We ran r2SCAN on KTl4Np3O12 (Im-3m) and found that its E_form is -2.27 eV atom⁻¹. When Co2MnGe(111) (Fm-3m) grown on Sc2O2S(0001) (P63/mmc) is calculated with r2SCAN+rVV10, the closest atomic contact across the interface is 1.91 Å and the dipole-induced potential shift at the interface is 0.471 eV. We ran r2SCAN+rVV10 on C5H7O2Tl (#45) and found that its Bader partial charge averaged over Tl sites is 0.79 e, its Bader partial charge averaged over H sites is 0.03 e, its Bader partial charge averaged over C sites is 0.30 e and its Bader partial charge averaged over O sites is -1.24 e. We ran r2SCAN on Al4CuPdY2(100) surface (#38) (Al termination above Al and YPd) and found that its WF is 4.14 eV. We ran r2SCAN+U on Np2UF11 (#72) and found that its net magnetization is 0.42 T and its spin polarization at E_F is 100 %. We ran r2SCAN+rVV10 on IrAgCl6 (#5) (at 300 K) and found that its grain-interior phonon thermal conductivity parallel to a at 100 nm grain size is 1.2 W/mK, its κ_L ∥ b (within one 100 nm grain) is 1.1 W/mK and its c-axis lattice thermal conductivity of a single 100 nm grain is 0.57 W/mK. When PuTl2RbBr6 (#14) is calculated with r2SCAN+U, the computed band gap is 2.00 eV. We ran r2SCAN on RhCu2Al7 (P4/mnc) and found that its 400–700 nm absorption cross section per volume of a sphere in water in the small-particle limit is 8.5 μm²/μm³ and its 700–1350 nm absorption cross section per volume of a sphere in water in the small-particle limit is 3.8 μm²/μm³. We ran r2SCAN on NbHfSrNaO6 (#129) and found that its energy difference ΔE with respect to the F-43m ordered configuration is 20.74 meV/atom. We ran r2SCAN on PuNpAc2N6 (#14) and found that its conduction-band effective mass is 3.50 m0. When Nb2UO6 (#12) is calculated with r2SCAN+U, the E_form is -3.12 eV atom⁻¹. When Cs3Sr2PbBr9 (P-3m1) is calculated with r2SCAN+rVV10, the electric field gradient V_zz at Sr is -0.037 ×10²¹ V/m², the strontium electric field gradient (EFG) asymmetry parameter is 0.00, the absolute value of the nuclear quadrupole coupling constant of strontium is 0.276 MHz, the highest Sr NQR frequency is 0.046 MHz, the electric field gradient V_zz at Pb is 0.21 ×10²¹ V/m² and the lead electric field gradient (EFG) asymmetry parameter is 0.00. We ran r2SCAN on PdIr3Ge4 (#6) and found that its interband contribution to ε_2 at 0.5 eV is 26, its interband contribution to ε_2 at 0.75 eV is 14, its interband contribution to ε_2 at 1 eV is 10, its interband contribution to ε_2 at 1.25 eV is 13, its interband contribution to ε_2 at 1.5 eV is 16 and its interband contribution to ε_2 at 2 eV is 15. When In6ZrY (#123) is calculated with r2SCAN, the density of states at the Fermi level is 0.35 per eV per atom. When a sheet of CrSeI (P21/m) (2 layers) is calculated with TM, the total magnetic moment per atom is 1.00 μB per atom. When LuSbBr6 (C2) is calculated with PBEsol+D3(BJ), the minimum optical phonon frequency ω_min at the Γ point (imaginary modes negative) is 36.40 cm-1. When Al3PSb2 (#25) is calculated with HSE06, the computed band gap is 1.04 eV. When La3Zn2Sn (P-3m1) is calculated with r2SCAN, the interband contribution to ε_2 at 3 eV is 12 and the interband contribution to ε_2 at 5 eV is 7.5. We ran r2SCAN+rVV10 on YbNaFr2Cl6 (#225) and found that its shortest Yb–Cl distance is 2.59 Å, its shortest Na–Cl distance is 2.73 Å and its shortest Fr–Cl distance is 3.76 Å. When SrLa2Hg3 (P4/mmm) (+3% shear strain between [100] and [001]) is calculated with HSE06 (remark: without LO-TO splitting), the top zone-centre optical mode is 105 cm-1. We ran r2SCAN on Al4TiSc5 (#123) and found that its modulus of rigidity is 45.3 GPa, its tensile modulus is 115 GPa, its transverse contraction ratio is 0.26, its density ρ is 3.22 g/cm^3, its bulk modulus −V(∂P/∂V) is 80.4 GPa and its elastic anisotropy (universal index) is 4.7. We ran r2SCAN+rVV10 on Cs2N3I(113) surface (#127) and found that its surface energy is 0.27 J/m^2. We ran r2SCAN+rVV10 on Rb2GeTe3 (#12) and found that its cell volume per atom is 40.9 Å^3/atom. We ran r2SCAN on Pt3PdV2(110) surface (#25) (Pt3PdV2 termination above Pt3PdV2) and found that its WF is 4.90 eV.